{"compound": "GdTiO3", "space_group": "Pnma", "method": "DFT-r2SCAN", "cell volume per atom [Å³/atom]": 11.7}
{"compound": "MnFe₆PtN₂", "space_group": "Fm3̄m, #225", "method": "DFT-r2SCAN", "cell volume per atom [Å³/atom]": 11.3}
{"compound": "AlB₂N₂P", "space_group": "P3m1, #156", "method": "DFT-PBEsol", "cell volume per atom [Å³/atom]": 9.5}
{"compound": "V₂MoN₃", "space_group": "R3̄m, #166", "method": "DFT-PBE", "cell volume per atom [Å³/atom]": 9.1}